DFT results

r²SCAN predicts that sillenite-type Bi12SiO20 has a vibrational free energy F_vib at T = 50 K of 52 meV per atom, a vibrational free energy F_vib at T = 100 K of 48 meV per atom, a vibrational free energy F_vib at T = 200 K of 32 meV per atom, a vibrational free energy F_vib at T = 298 K of 7 meV per atom, a vibrational free energy F_vib at T = 600 K of -108 meV per atom and a vibrational free energy F_vib at T = 1000 K of -316 meV per atom. r²SCAN predicts that tetragonal BaMnAsF (space group P4/nmm) has a vibrational free energy F_vib at T = 50 K of 29 meV per atom, a vibrational free energy F_vib at T = 100 K of 25 meV per atom, a vibrational free energy F_vib at T = 200 K of 5 meV per atom, a vibrational free energy F_vib at T = 298 K of -26 meV per atom, a vibrational free energy F_vib at T = 600 K of -164 meV per atom and a vibrational free energy F_vib at T = 1000 K of -406 meV per atom. r2SCAN+U gives rhombohedral MgFe2PdO6 (space group R3) a vibrational free energy F_vib at T = 50 K of 71 meV per atom, a vibrational free energy F_vib at T = 100 K of 70 meV per atom, a vibrational free energy F_vib at T = 200 K of 64 meV per atom, a vibrational free energy F_vib at T = 298 K of 50 meV per atom, a vibrational free energy F_vib at T = 600 K of -25 meV per atom and a vibrational free energy F_vib at T = 1000 K of -180 meV per atom. r²SCAN predicts that BaBOF3 (space group P21/c) has a vibrational free energy F_vib at T = 50 K of 76 meV per atom, a vibrational free energy F_vib at T = 100 K of 74 meV per atom, a vibrational free energy F_vib at T = 200 K of 62 meV per atom, a vibrational free energy F_vib at T = 298 K of 44 meV per atom, a vibrational free energy F_vib at T = 600 K of -48 meV per atom and a vibrational free energy F_vib at T = 1000 K of -224 meV per atom. r2SCAN+rVV10 predicts that Mg2In2SeS4 (space group P-3m1) has a vibrational free energy F_vib at T = 50 K of 36 meV per atom, a vibrational free energy F_vib at T = 100 K of 33 meV per atom, a vibrational free energy F_vib at T = 200 K of 15 meV per atom, a vibrational free energy F_vib at T = 298 K of -12 meV per atom, a vibrational free energy F_vib at T = 600 K of -139 meV per atom and a vibrational free energy F_vib at T = 1000 K of -365 meV per atom. r²SCAN gives monoclinic Y4N2Se2S (space group C2/m) a vibrational free energy F_vib at T = 50 K of 43 meV per atom, a vibrational free energy F_vib at T = 100 K of 41 meV per atom, a vibrational free energy F_vib at T = 200 K of 25 meV per atom, a vibrational free energy F_vib at T = 298 K of 1 meV per atom, a vibrational free energy F_vib at T = 600 K of -116 meV per atom and a vibrational free energy F_vib at T = 1000 K of -328 meV per atom. r²SCAN gives orthorhombic MgAuO2 (space group Cmmm) a vibrational free energy F_vib at T = 50 K of 60 meV per atom, a vibrational free energy F_vib at T = 100 K of 58 meV per atom, a vibrational free energy F_vib at T = 200 K of 48 meV per atom, a vibrational free energy F_vib at T = 298 K of 30 meV per atom, a vibrational free energy F_vib at T = 600 K of -63 meV per atom and a vibrational free energy F_vib at T = 1000 K of -243 meV per atom. r2SCAN+U predicts that triclinic BiMn(BO3)2 (space group P-1) has a vibrational free energy F_vib at T = 50 K of 92 meV per atom, a vibrational free energy F_vib at T = 100 K of 91 meV per atom, a vibrational free energy F_vib at T = 200 K of 82 meV per atom, a vibrational free energy F_vib at T = 298 K of 67 meV per atom, a vibrational free energy F_vib at T = 600 K of -10 meV per atom and a vibrational free energy F_vib at T = 1000 K of -163 meV per atom. r²SCAN predicts that tetragonal MgCdGe2P4 (space group I-4) has a vibrational free energy F_vib at T = 50 K of 44 meV per atom, a vibrational free energy F_vib at T = 100 K of 41 meV per atom, a vibrational free energy F_vib at T = 200 K of 26 meV per atom, a vibrational free energy F_vib at T = 298 K of 2 meV per atom, a vibrational free energy F_vib at T = 600 K of -111 meV per atom and a vibrational free energy F_vib at T = 1000 K of -320 meV per atom. r2SCAN+rVV10 predicts that Se2F (space group P1) has a vibrational free energy F_vib at T = 50 K of 32 meV per atom, a vibrational free energy F_vib at T = 100 K of 26 meV per atom, a vibrational free energy F_vib at T = 298 K of -30 meV per atom, a vibrational free energy F_vib at T = 600 K of -174 meV per atom and a vibrational free energy F_vib at T = 1000 K of -425 meV per atom. r²SCAN predicts that BaNi2Si2 (space group Cmcm) has a vibrational free energy F_vib at T = 50 K of 39 meV per atom, a vibrational free energy F_vib at T = 100 K of 36 meV per atom, a vibrational free energy F_vib at T = 200 K of 19 meV per atom, a vibrational free energy F_vib at T = 298 K of -7 meV per atom, a vibrational free energy F_vib at T = 600 K of -130 meV per atom and a vibrational free energy F_vib at T = 1000 K of -351 meV per atom. r²SCAN gives monoclinic LaPN2 (space group C2/c) a vibrational free energy F_vib at T = 50 K of 66 meV per atom, a vibrational free energy F_vib at T = 100 K of 63 meV per atom, a vibrational free energy F_vib at T = 200 K of 51 meV per atom, a vibrational free energy F_vib at T = 298 K of 30 meV per atom, a vibrational free energy F_vib at T = 600 K of -70 meV per atom and a vibrational free energy F_vib at T = 1000 K of -257 meV per atom. r2SCAN+rVV10 predicts that monoclinic Ba6IrP2Br3 (space group C2/m) has a vibrational free energy F_vib at T = 50 K of 17 meV per atom, a vibrational free energy F_vib at T = 100 K of 9 meV per atom, a vibrational free energy F_vib at T = 200 K of -22 meV per atom, a vibrational free energy F_vib at T = 298 K of -65 meV per atom, a vibrational free energy F_vib at T = 600 K of -242 meV per atom and a vibrational free energy F_vib at T = 1000 K of -535 meV per atom. r2SCAN+U gives orthorhombic Li2VBr4 (space group Cmmm) a vibrational free energy F_vib at T = 50 K of 27 meV per atom, a vibrational free energy F_vib at T = 100 K of 22 meV per atom, a vibrational free energy F_vib at T = 200 K of -1 meV per atom, a vibrational free energy F_vib at T = 298 K of -34 meV per atom, a vibrational free energy F_vib at T = 600 K of -180 meV per atom and a vibrational free energy F_vib at T = 1000 K of -433 meV per atom. r2SCAN+rVV10 predicts that rhombohedral Na4LiCe3Se8 (space group R-3m) has a vibrational free energy F_vib at T = 50 K of 22 meV per atom, a vibrational free energy F_vib at T = 100 K of 17 meV per atom, a vibrational free energy F_vib at T = 200 K of -8 meV per atom, a vibrational free energy F_vib at T = 298 K of -44 meV per atom, a vibrational free energy F_vib at T = 600 K of -199 meV per atom and a vibrational free energy F_vib at T = 1000 K of -465 meV per atom. r2SCAN+U+rVV10 predicts that hexagonal Cs3V2Cl9 (space group P63/mmc) has a vibrational free energy F_vib at T = 50 K of 27 meV per atom, a vibrational free energy F_vib at T = 100 K of 21 meV per atom, a vibrational free energy F_vib at T = 200 K of -3 meV per atom, a vibrational free energy F_vib at T = 298 K of -38 meV per atom, a vibrational free energy F_vib at T = 600 K of -189 meV per atom and a vibrational free energy F_vib at T = 1000 K of -448 meV per atom.